First-principles data

Formula & Symmetry & Functional & Result \\
\hline
SrNiRhGe2 & P4/nmm & r²SCAN & d$_{NN}$(Ni–Ge) 2.42 Å; d$_{NN}$(Rh–Ge) 2.48 Å; d$_{NN}$(Sr–Ni) 3.23 Å \\
Ti4CrTc5 & P4/mmm & r²SCAN & d$_{NN}$(Cr–Tc) 2.59 Å; d$_{NN}$(Ti–Tc) 2.64 Å \\
PbPuBr6 & C2/m & r2SCAN+rVV10 & d$_{NN}$(Pu–Br) 2.74 Å; d$_{NN}$(Pb–Br) 3.00 Å \\
monoclinic Na$_3$PmTb$_2$Se$_6$ & C2/m, monoclinic & r2SCAN+rVV10 & d$_{NN}$(Tb–Se) 2.87 Å; d$_{NN}$(Pm–Se) 2.93 Å; d$_{NN}$(Na–Se) 2.98 Å \\
monoclinic Y$_3$Pt$_4$Al$_7$ & C2/m, monoclinic & r²SCAN & d$_{NN}$(Pt–Al) 2.52 Å; d$_{NN}$(Y–Pt) 2.98 Å \\
trigonal Li$_3$LaAs$_2$ & P-3m1, trigonal & r²SCAN & d$_{NN}$(Li–As) 2.61 Å; shortest Li–Li distance 2.69 Å; d$_{NN}$(La–As) 3.11 Å \\
monoclinic Ta$_2$Nb$_4$In$_3$C$_3$ & C2/c, monoclinic & r²SCAN & d$_{NN}$(Ta–C) 2.17 Å; d$_{NN}$(Nb–C) 2.20 Å; d$_{NN}$(Nb–In) 3.02 Å \\
SrGa & Cmcm & r²SCAN & shortest Ga–Ga distance 2.59 Å; d$_{NN}$(Sr–Ga) 3.36 Å \\
monoclinic C$_4$H$_8$N$_6$O$_2$ & P2$_1$/c, monoclinic & r2SCAN+rVV10 & d$_{NN}$(H–N) 1.01 Å; d$_{NN}$(C–H) 1.11 Å; d$_{NN}$(C–O) 1.25 Å; d$_{NN}$(C–N) 1.31 Å \\
monoclinic Tl$_2$CdUS$_4$ & P2/m, monoclinic & r2SCAN+rVV10 & d$_{NN}$(U–S) 2.68 Å; d$_{NN}$(Cd–S) 2.74 Å; d$_{NN}$(Tl–S) 3.14 Å \\
hexagonal ordered Zr$_{0.5}$Ti$_{0.5}$Pt$_3$ & P6$_3$/mmc, hexagonal & r²SCAN & shortest Pt–Pt distance 2.75 Å; d$_{NN}$(Ti–Pt) 2.81 Å; d$_{NN}$(Zr–Pt) 2.81 Å \\
NiSnTaO6 & P42nm & r2SCAN+U & d$_{NN}$(Ta–O) 1.94 Å; d$_{NN}$(Ni–O) 1.95 Å; d$_{NN}$(Sn–O) 2.04 Å \\
tetragonal Tl$_2$CuI$_2$Cl$_2$ & I4/mmm, tetragonal & r2SCAN+rVV10 & d$_{NN}$(Cu–Cl) 2.47 Å; d$_{NN}$(Cu–I) 2.73 Å; d$_{NN}$(Tl–Cl) 3.28 Å \\
cubic Ti$_6$NbIn & Pm-3, cubic & r²SCAN & shortest Ti–Ti distance 2.60 Å; d$_{NN}$(Ti–Nb) 2.92 Å; d$_{NN}$(Ti–In) 2.93 Å \\
ZrCoZn2 & Pmmn & r²SCAN & shortest Zn–Zn distance 2.49 Å; d$_{NN}$(Co–Zn) 2.56 Å; d$_{NN}$(Zr–Co) 2.69 Å \\
tetragonal Nb$_3$WMo$_4$ & P4/mmm, tetragonal & r²SCAN & d$_{NN}$(Nb–Mo) 2.76 Å; d$_{NN}$(W–Mo) 2.76 Å \\
Ba2SrBi6Ta6O27 & Immm & r²SCAN & d$_{NN}$(Ta–O) 1.86 Å; d$_{NN}$(Bi–O) 2.25 Å; d$_{NN}$(Sr–O) 2.67 Å; d$_{NN}$(Ba–O) 2.76 Å \\
triclinic tetrachloro(2,2'-bipyridine)platinum(IV) & P-1, triclinic & r2SCAN+rVV10 & d$_{NN}$(H–C) 1.08 Å; d$_{NN}$(N–C) 1.34 Å; shortest C–C distance 1.38 Å; d$_{NN}$(C–Cl) 1.72 Å; d$_{NN}$(N–Pt) 2.01 Å; d$_{NN}$(Pt–Cl) 2.30 Å \\
rhombohedral Co$_2$FePdSe$_6$ & R3, rhombohedral & r²SCAN & d$_{NN}$(Co–Se) 2.38 Å; d$_{NN}$(Fe–Se) 2.43 Å; d$_{NN}$(Pd–Se) 2.51 Å \\
trigonal La$_6$Cu$_6$O$_{17}$ & P312, trigonal & r²SCAN & d$_{NN}$(Cu–O) 1.84 Å; d$_{NN}$(La–O) 2.16 Å \\
orthorhombic CaP$_6$N$_{12}$H$_4$ & Cmce, orthorhombic & r²SCAN & d$_{NN}$(N–H) 1.02 Å; d$_{NN}$(P–N) 1.59 Å; d$_{NN}$(Ca–N) 2.50 Å \\
triclinic Mn$_{13}$Fe$_2$ & P-1, triclinic & r²SCAN & d$_{NN}$(Mn–Fe) 2.55 Å; shortest Mn–Mn distance 2.58 Å \\
La4ZnC & C2/c & r²SCAN & d$_{NN}$(La–C) 2.50 Å; d$_{NN}$(La–Zn) 3.05 Å \\
tetragonal MnPd$_4$Zn$_5$ & P4/mmm, tetragonal & r²SCAN & d$_{NN}$(Pd–Zn) 2.61 Å; d$_{NN}$(Mn–Zn) 2.65 Å \\